Calculated properties

[HISS] Sc2Al3Ge (R-3m): cell volume V (hexagonal axes, 18 atoms) = 315.6 Å³, volume per atom = 17.53 Å³